{"compound": "La₃FeGa₅", "space_group": "P6̄2m, No. 189", "method": "r²SCAN", "DOS at the Fermi level [per eV per atom]": 0.48}
{"compound": "Ca3Pt5Al6", "space_group": "Pmmn", "method": "r²SCAN", "DOS at the Fermi level [per eV per atom]": 0.43}
{"compound": "NaMnUSe₄", "space_group": "Imma, No. 74", "method": "r²SCAN+rVV10", "DOS at the Fermi level [per eV per atom]": 0.40}
{"compound": "CaFeGe", "space_group": "P4/nmm, No. 129", "method": "r²SCAN", "DOS at the Fermi level [per eV per atom]": 0.017}
{"compound": "HfRhPtIn", "space_group": "F4̄3m, No. 216", "method": "r²SCAN", "DOS at the Fermi level [per eV per atom]": 0.51}
{"compound": "Cu₃SbTe₄", "space_group": "I4̄2m, No. 121", "method": "r²SCAN+rVV10", "DOS at the Fermi level [per eV per atom]": 0.25}
{"compound": "Sc4Zr2Ga3N3", "space_group": "C2/c", "method": "r²SCAN", "DOS at the Fermi level [per eV per atom]": 0.37}
{"compound": "Sc2PdGe", "space_group": "P21/m", "method": "r²SCAN", "DOS at the Fermi level [per eV per atom]": 0.17}